Formula; Symmetry; System; Theory; Remark; Result
ordered Hf₀.₅Ti₀.₅IrAgGa; P4̄m2; -; r²SCAN+SOC; -; electronic DOS in a window of about ±0.2 eV centered on the Fermi energy 0.642 states/eV per atom
NbSi3C2Ge2; P-4m2; -; vdW-DF2; doubtful; electronic DOS in a window of about ±0.2 eV centered on the Fermi energy 0.427 states/eV per atom
Cu7Sb; Fm-3m; -; LDA; -; electronic DOS in a window of about ±0.2 eV centered on the Fermi energy 0.347 states/eV per atom
PtRu; P4/mmm; -; r²SCAN+rVV10; -; "electronic DOS in a window of about ±0.2 eV centered on the Fermi energy 1.328 states/eV per atom; average electron speed at the Fermi level 4.888 10⁵ m/s"
CdTe; Pm-3m; -; TPSS; -; "electronic DOS in a window of about ±0.2 eV centered on the Fermi energy 0.771 states/eV per atom; average electron speed at the Fermi level 7.247 10⁵ m/s"
Ti2Si; I4/mcm; -; r²SCAN-L; -; electronic DOS in a window of about ±0.2 eV centered on the Fermi energy 0.494 states/eV per atom
La₅RuTe₄; -; (001)-oriented slab, slab thickness of about 10 Å, indexed in the ordered cell, Ru atoms nearest the surface replaced with Ir; HSE06; -; electronic DOS in a window of about ±0.2 eV centered on the Fermi energy 0.553 states/eV per atom
Al₄CuPt₃; Pmmm; -; MS2; -; electronic DOS in a window of about ±0.2 eV centered on the Fermi energy 0.276 states/eV per atom